Calculated properties

CaCd<sub>3</sub>O<sub>4</sub> (Pmmm, orthorhombic) by HSE06 → volume of the unit cell 105.4 Å³, number of atoms in the cell 8, volume per atom 13.18 Å³
Ta<sub>3</sub>Cd (Cmmm, orthorhombic) by PET-OMAD-S (machine-learned potential) → volume of the unit cell (8 atoms) 144.4 Å³
Cs<sub>3</sub>SnCl<sub>6</sub> (P2<sub>1</sub>/c, monoclinic) by r2SCAN+rVV10 → volume of the unit cell 732.6 Å³, number of formula units Z 2
PtPd2Bi3 (R-3c) by PET-OMAD-S (machine-learned potential) → volume of the unit cell (hexagonal axes, 36 atoms) 800.4 Å³, volume per atom 22.23 Å³
C<sub>18</sub>H<sub>10</sub>Cl<sub>2</sub>As<sub>2</sub> (P2<sub>1</sub>/c, monoclinic) by r2SCAN+D3(BJ) → volume of the unit cell 789.7 Å³, number of atoms in the cell 64
WRh<sub>2</sub> (I4/mmm, tetragonal) by PBEsol → volume of the unit cell (6 atoms) 85.43 Å³
Ti<sub>4</sub>Ru<sub>2</sub>C<sub>3</sub>N<sub>3</sub> (Pm, monoclinic) by PBE → volume of the unit cell 121.0 Å³, number of atoms in the cell 12
BeMg<sub>3</sub>S<sub>4</sub> (I-42m, tetragonal) by PET-OMAD-S (machine-learned potential) → volume of the unit cell (16 atoms) 322.3 Å³